Simulation summary

| crystal | space group | method | remark | result |
|---|---|---|---|---|
| O-form phosphorus pentoxide | - | r²SCAN | signs depend on the cell's orientation | electronic part of the linear electro-optic coefficient r42 -0.22 pm/V; electronic part of the linear electro-optic coefficient r51 -0.27 pm/V; electronic part of the linear electro-optic coefficient r33 -0.31 pm/V; electronic part of the linear electro-optic coefficient r13 -0.26 pm/V; electronic part of the linear electro-optic coefficient r23 -0.21 pm/V |
| ordered Sc₀.₁₂₅Ga₀.₈₇₅N | Cm | r²SCAN | signs depend on the cell's orientation | electronic part of the linear electro-optic coefficient r42 -0.38 pm/V; electronic part of the linear electro-optic coefficient r23 -0.38 pm/V; electronic part of the linear electro-optic coefficient r33 0.35 pm/V; electronic part of the linear electro-optic coefficient r53 0.61 pm/V; electronic part of the linear electro-optic coefficient r62 0.58 pm/V; electronic part of the linear electro-optic coefficient r31 0.63 pm/V |
| monocalcium aluminate (CaAl₂O₄) | P2₁ | r²SCAN | signs depend on the cell's orientation | electronic part of the linear electro-optic coefficient r22 -0.08 pm/V; electronic part of the linear electro-optic coefficient r12 0.02 pm/V; electronic part of the linear electro-optic coefficient r32 -0.07 pm/V; electronic part of the linear electro-optic coefficient r52 -0.02 pm/V; electronic part of the linear electro-optic coefficient r41 -0.02 pm/V; electronic part of the linear electro-optic coefficient r61 0.02 pm/V |
| Sr₂SnSeS₃ | Ama2 | r²SCAN and r²SCAN+rVV10 | signs depend on the cell's orientation | electronic part of the linear electro-optic coefficient r42 2.40 pm/V; electronic part of the linear electro-optic coefficient r23 2.45 pm/V; electronic part of the linear electro-optic coefficient r13 -1.77 pm/V; electronic part of the linear electro-optic coefficient r51 -1.69 pm/V; electronic part of the linear electro-optic coefficient r33 0.93 pm/V |
| SrCaZnSbAs | Cmc2₁ | r²SCAN and r²SCAN+rVV10 | signs depend on the cell's orientation | electronic part of the linear electro-optic coefficient r42 0.38 pm/V; electronic part of the linear electro-optic coefficient r23 0.37 pm/V; electronic part of the linear electro-optic coefficient r13 0.05 pm/V; electronic part of the linear electro-optic coefficient r51 0.05 pm/V; electronic part of the linear electro-optic coefficient r33 -1.27 pm/V |
| Rb₂HgSnTe₄ | I-42m | r²SCAN and r²SCAN+rVV10 | signs depend on the cell's orientation | electronic part of the linear electro-optic coefficient r41 5.57 pm/V; electronic part of the linear electro-optic coefficient r63 8.40 pm/V |
| Sr₇H₁₂Br₂ | P-6 | r²SCAN | signs depend on the cell's orientation | electronic part of the linear electro-optic coefficient r11 -0.15 pm/V; electronic part of the linear electro-optic coefficient r22 -0.12 pm/V |
| In2Se3 | I41md | r²SCAN and r²SCAN+rVV10 | signs depend on the cell's orientation | electronic part of the linear electro-optic coefficient r33 -1.94 pm/V; electronic part of the linear electro-optic coefficient r51 0.49 pm/V; electronic part of the linear electro-optic coefficient r13 0.46 pm/V |
| Ca2MgBiSb | Cmc21 | r²SCAN and r²SCAN+rVV10 | signs depend on the cell's orientation | electronic part of the linear electro-optic coefficient r23 0.81 pm/V; electronic part of the linear electro-optic coefficient r33 0.32 pm/V; electronic part of the linear electro-optic coefficient r13 -0.72 pm/V; electronic part of the linear electro-optic coefficient r51 -0.73 pm/V; electronic part of the linear electro-optic coefficient r42 0.84 pm/V |
| palladium tetrafluoride (PdF₄) | Fdd2 | r²SCAN | signs depend on the cell's orientation | electronic part of the linear electro-optic coefficient r51 6.84 pm/V; electronic part of the linear electro-optic coefficient r13 5.02 pm/V; electronic part of the linear electro-optic coefficient r42 5.06 pm/V; electronic part of the linear electro-optic coefficient r23 3.68 pm/V; electronic part of the linear electro-optic coefficient r33 -0.34 pm/V |
| K₃B₆O₁₀Br | R3m | r²SCAN | signs depend on the cell's orientation | electronic part of the linear electro-optic coefficient r22 -0.69 pm/V; electronic part of the linear electro-optic coefficient r51 0.01 pm/V; electronic part of the linear electro-optic coefficient r13 0.01 pm/V; electronic part of the linear electro-optic coefficient r33 -0.34 pm/V |